Computed values

According to r2SCAN+U, Li3FePdO5 in P21/m has a ρ of 4.76 g cm⁻³ and an energy above the lowest-energy combination of other phases of 52 meV per atom. According to r2SCAN+rVV10, B2 La1 Os2 in Fddd has a ρ of 11.77 g cm⁻³, an energy above the lowest-energy combination of other phases of -62 meV per atom, a crystal binding energy relative to isolated atoms of 7.30 eV atom⁻¹ and a N(EF) of 0.31 per eV per atom. At the DFT (r2SCAN) level, Li1 S4 Ta2 in P-6m2 shows a ρ of 6.67 g cm⁻³, an energy above the lowest-energy combination of other phases of 26 meV per atom, a crystal binding energy relative to isolated atoms of 5.53 eV atom⁻¹ and a N(EF) of 0.33 per eV per atom. At the DFT (r2SCAN) level, Na1 Ni1 Sn1 in P4/nmm shows a ρ of 5.04 g cm⁻³, an energy above the lowest-energy combination of other phases of 79 meV per atom, a crystal binding energy relative to isolated atoms of 3.14 eV atom⁻¹ and a N(EF) of 0.35 per eV per atom. According to DFT (r2SCAN), Co9 S8 in Fm-3m has a ρ of 5.70 g cm⁻³, a crystal binding energy relative to isolated atoms of 4.32 eV atom⁻¹ and a N(EF) of 0.299 per eV per atom. Experiment gives it a density of 5.321 g/cm³ (pycnometry) and a cohesive energy of 4.23 eV per atom. At the PBE+D3(BJ) level, AlGaN2 in P3m1 shows a ρ of 5.048 g cm⁻³, a mean nearest-neighbour (NN) spacing of 1.909 Å, a cell length a of 3.055 Å, a c of 20.31 Å and a first-shell ⟨d⟩ at the Ga site of 1.938 Å. At the DFT (r2SCAN) level, B1 Si2 Ti3 V3 in P-62m shows a ρ of 4.98 g cm⁻³, an energy above the lowest-energy combination of other phases of 39 meV per atom, a crystal binding energy relative to isolated atoms of 5.50 eV atom⁻¹ and a N(EF) of 0.62 per eV per atom. According to DFT (r2SCAN), Mo1 Ni1 P2 in P6_3/mmc has a ρ of 6.72 g cm⁻³, an energy above the lowest-energy combination of other phases of -30 meV per atom, a crystal binding energy relative to isolated atoms of 4.89 eV atom⁻¹ and a N(EF) of 0.26 per eV per atom.